With DFT-r2SCAN, we obtain for Mg3 Pd1 Rh1 [Cmcm] a permittivity at 633 nm (ε1) of -7.9 and a permittivity at 633 nm (ε2) of 15.

Calculations on As2 At1 Cs5 [I4/mcm] with r²SCAN+rVV10 yield an electrons per atom (filled shells, Cs 5p) of 6.0, a band centre from the valence band top (filled shells, Cs 5p) of -10.29 eV, an electrons per atom (filled shells, As 4s) of 1.8, a band centre from the valence band top (filled shells, As 4s) of -9.39 eV, an electrons per atom (filled shells, As 4p) of 4.4 and a band centre from the valence band top (filled shells, As 4p) of -1.23 eV.

With DFT-r2SCAN, we obtain for Cr1 Mn2 N1 Sn1 [P4/mmm] a mean interband ε2 from 800 to 2500 nm of 36.

Calculations on Hf6 O20 Si1 Sn3 [P2/c] with DFT-HSE06 yield a formation energy of -2.9 eV per atom.

With DFT-HSE06, we obtain for Ce3 O12 Sr1 Ti4 [Pm] a calculated band gap of 0.5 eV.

Calculations on In1 Pd2 Sb1 Ti2 [I-42d] (at 300 K) with DFT-r2SCAN yield a lattice thermal conductivity of 12 W/(m K), an isotopically pure lattice thermal conductivity of 12 W/(m K), a lattice thermal conductivity in 100 nm grains of 5.5 W/(m K), a lattice thermal diffusivity of 5.9 mm²/s, an isochoric heat capacity of 1.99 MJ/(m³ K) and a heat capacity weighted anharmonic linewidth percent of frequency of 0.66.

With DFT-r2SCAN, we obtain for Sc3Zr4Tc16Zn [P3m1] a density of 8.91 g/cm³, an energy above competing phases of 48 meV/atom, a cohesive energy of 5.96 eV/atom and a states at Fermi level of 0.91 per eV per atom.

With DFT-r2SCAN, we obtain for WPd5Ag2 [I4/mmm] a mean Bader basin volume (W) of 13.8 Å³, a mean Bader basin volume (Pd) of 15.5 Å³ and a mean Bader basin volume (Ag) of 16.1 Å³.

With DFT-r2SCAN, we obtain for Al1 C1 Fe2 Th1 [Cmcm] a shear modulus of 64 GPa and a Young's modulus of 164 GPa.

Calculations on Ag1 F4 La1 [P4/mmm] with DFT-r2SCAN yield a volume of 16 Å³ per atom.

With DFT-HSE06, we obtain for Hg1 P2 [Pna21] a calculated band gap of 2.0 eV.

Calculations on Mo2 S8 Sn1 Ti1 [P2/m] (at 4 GPa) with r²SCAN+rVV10 yield a volume of 18 Å³ per atom.

Calculations on Rh4 Sb2 Sr1 [P42/mnm] with DFT-r2SCAN yield a formation energy of -0.5 eV per atom.

Calculations on LaZn(110) on top of HoS(100) with r²SCAN+rVV10 yield a work of separation of 1.21 J/m², a shortest distance across of 2.95 Å and a contact potential of 0.792 eV.

With QSGW, we obtain for Se1 Te2 Y2 [R-3m] a calculated band gap of 1.6 eV.

With DFT-HSE06, we obtain for the Te 3d5/2 core level of Zn3BeTe4 [P-43m] a binding energy from the valence band top of 569.20 eV.

Calculations on Al2 Ga2 Ge1 O8 [C2/m] with DFT-r2SCAN yield a highest mode slope of 5.0 cm-1/GPa, a highest mode Gruneisen parameter of 1.02, a least Gruneisen parameter of modes from 50 cm-1 of -0.39 and a bulk modulus of 172 GPa.

With r²SCAN+rVV10, we obtain for S1 Se2 [P1] a calculated least direct gap of 1.82 eV.

Calculations on the (017) surface of Nb2MoTcB6 [Amm2] with DFT-r2SCAN yield a surface energy of 2.4 J/m².

Calculations on a neutral vacant Ga site in cobalt thiogallate [I-4] (site 2c at 0 0.5 0.25, Ga-rich) with DFT-r2SCAN yield a formation energy of 4.1 eV.

Calculations on Rb2 Se1 Te1 Tl1 [P21/m] with r²SCAN+rVV10 yield a wavelength (dip in reflectance) of 670 nm and a reflectance (dip in reflectance) of 15 %.

With DFT-r2SCAN, we obtain for Ca3 Ge1 Hf2 [P21/m] a volume of 30 Å³ per atom.

Calculations on Hf2 Pd9 Zr1 [P4/mmm] with DFT-r2SCAN yield a permittivity at 633 nm (ε1) of 33 and a permittivity at 633 nm (ε2) of 30.

With DFT-r2SCAN, we obtain for Ga2 N1 Ti6 [I4/mmm] a field gradient Vzz (Ga) of -0.36 ×10²¹ V/m², a field gradient's asymmetry (Ga) of 0.00, a quadrupole coupling size (Ga) of 1.50 MHz, a highest NQR line (Ga) of 0.748 MHz, a field gradient Vzz (N) of -0.10 ×10²¹ V/m² and a field gradient's asymmetry (N) of 0.00.